{"compound": "EuPb2Bi", "space_group": "P4/mmm", "method": "r²SCAN+rVV10", "electrons per atom (filled shells, Eu 5d)": 1.8, "electrons per atom (filled shells, Eu 4f)": 6.8, "band centre from the Fermi level (filled shells, Eu 4f) [eV]": -0.59, "electrons per atom (filled shells, Pb 6s)": 1.7, "band centre from the Fermi level (filled shells, Pb 6s) [eV]": -8.47, "electrons per atom (filled shells, Pb 6p)": 2.3}
{"compound": "KLiYF5", "space_group": "P2_1/c", "system": "hole transport", "method": "HSE06 + spin-orbit coupling", "remark": "The holes are so heavy that they may hop rather than move in bands, which the calculation assumes", "highest power factor over relaxation time (300 K) [×10¹⁰ W/(m K² s)]": 12, "highest power factor over relaxation time (600 K) [×10¹⁰ W/(m K² s)]": 11, "highest power factor over relaxation time (900 K) [×10¹⁰ W/(m K² s)]": 9.4}
{"compound": "La3Mg2Pd3In", "space_group": "Amm2", "method": "DFT-r2SCAN", "electrons per atom (filled shells, In 5s)": 1.3, "band centre from the Fermi level (filled shells, In 5s) [eV]": -5.61, "electrons per atom (filled shells, In 5p)": 2.2, "band centre from the Fermi level (filled shells, In 5p) [eV]": -2.11}
{"compound": "ZrTa6C3S6", "space_group": "C2/m", "method": "DFT-r2SCAN", "electrons per atom (filled shells, Zr 4d)": 2.8, "electrons per atom (filled shells, Ta 5d)": 3.8, "electrons per atom (filled shells, C 2p)": 3.3, "band centre from the Fermi level (filled shells, C 2p) [eV]": -5.31, "electrons per atom (filled shells, S 3p)": 4.6, "band centre from the Fermi level (filled shells, S 3p) [eV]": -4.74}
{"compound": "Ta5Si3 on 4H-SiC(000-1)", "method": "r²SCAN with HSE06 band edges", "remark": "this method failed its lab check", "electron barrier [eV]": 1.57, "hole barrier [eV]": 1.57}
{"compound": "Ba3Ga2Al2", "space_group": "Immm", "method": "DFT-r2SCAN", "shear modulus [GPa]": 13.8, "Young's modulus [GPa]": 35.5, "Poisson ratio": 0.29, "density [g/cm³]": 4.25, "hydrostatic bulk modulus [GPa]": 26.9, "universal anisotropy index": 2.4}
{"compound": "C18H22N8O2S2", "space_group": "P-1", "method": "r²SCAN + spin-orbit coupling", "valence spin splitting [meV]": 0.00, "valence spin splitting coefficient α [eV Å]": 0.00, "conduction spin splitting [meV]": 0.00, "conduction spin splitting coefficient α [eV Å]": 0.00}
{"compound": "Ag16In15CmSe16S16", "space_group": "P2", "method": "r²SCAN+rVV10", "volume [Å³/atom]": 25.9}
{"compound": "Zr6Zn2P", "space_group": "P-62m", "method": "PET-MAD-S 1.6 (machine-learned potential)", "elastic constant C44 [GPa]": 47.39, "Poisson's ratio (Hill average)": 0.362, "longitudinal speed of sound in a polycrystal [km/s]": 4.677, "transverse speed of sound in a polycrystal [km/s]": 2.177, "elastic Debye temperature [K]": 269.5}
{"compound": "Bi2MgO4", "space_group": "C2/m", "system": "temp. 300 K", "method": "DFT-r2SCAN", "lattice thermal conductivity within one 100 nm grain (a) [W/(m K)]": 2.0, "lattice thermal conductivity within one 100 nm grain (b) [W/(m K)]": 5.0, "lattice thermal conductivity within one 100 nm grain (c) [W/(m K)]": 2.2}
{"compound": "BaSr2ZnO4", "space_group": "Cmcm", "method": "DFT-HSE06", "theoretical band gap [eV]": 4.34}
{"compound": "amorphous Ta77Sc16Hf7 oxide", "method": "DFT-r2SCAN", "remark": "a learned potential made the glass", "static dielectric constant": 20.225}